Computed values

We ran phonons alone in r2SCAN, at 300 K on Dy5Se7 (C2/m, no. 12) and found that its electronic mean free path ℓ at T = 300 K calculated with r²SCAN is 7.7 nm.